Simulation summary

## Al7 Fe5 Zr1 [Imm2]
r2SCAN meta-GGA results
elastic constant (C11): 284 GPa
elastic constant (C12): 64.1 GPa
elastic constant (C13): 34.3 GPa
elastic constant (C22): 300 GPa
elastic constant (C23): 33.0 GPa
elastic constant (C33): 309 GPa

## C20H10F2N2O2 [P-1]
r2SCAN+rVV10 results
elastic constant (C11): 18.1 GPa
elastic constant (C12): 11.0 GPa
elastic constant (C13): 8.6 GPa
elastic constant (C22): 28.7 GPa
elastic constant (C23): 16.9 GPa
elastic constant (C33): 22.8 GPa

## C1 O1 S1 [R3m]
r2SCAN+rVV10 and r2SCAN results
elastic constant (C11): 12.8 GPa
elastic constant (C12): 5.5 GPa
elastic constant (C13): 1.0 GPa
elastic constant (C33): 33.2 GPa
elastic constant (C44): 2.5 GPa
elastic constant (C14): -0.5 GPa

## Bi2 O5 Si1 [Cmc21]
r2SCAN meta-GGA results
elastic constant (C11): 128 GPa
elastic constant (C12): 62.7 GPa
elastic constant (C13): 24.8 GPa
elastic constant (C22): 149 GPa
elastic constant (C23): 27.4 GPa
elastic constant (C33): 167 GPa

## Ga4 O9 Sb2 [Pbam]
r2SCAN meta-GGA results
elastic constant (C11): 154 GPa
elastic constant (C12): 79.1 GPa
elastic constant (C13): 66.3 GPa
elastic constant (C22): 151 GPa
elastic constant (C23): 76.6 GPa
elastic constant (C33): 233 GPa

## pseudo-orthorhombic CaAl2Si2O8
r2SCAN meta-GGA results
elastic constant (C44): 52.7 GPa
elastic constant (C55): 40.1 GPa
elastic constant (C66): 52.4 GPa
elastic constant (C15): -0.9 GPa
elastic constant (C25): 0.8 GPa
elastic constant (C35): 4.6 GPa

## Li1 O8 Sb3 [P21/c]
r2SCAN meta-GGA results
elastic constant (C11): 258 GPa
elastic constant (C12): 120 GPa
elastic constant (C13): 92.6 GPa
elastic constant (C22): 206 GPa
elastic constant (C23): 95.4 GPa
elastic constant (C33): 305 GPa

## Au2 Sc3 Zn2 [Cmmm]
r2SCAN meta-GGA results
elastic constant (C11): 170 GPa
elastic constant (C12): 83.7 GPa
elastic constant (C13): 87.7 GPa
elastic constant (C22): 137 GPa
elastic constant (C23): 66.7 GPa
elastic constant (C33): 125 GPa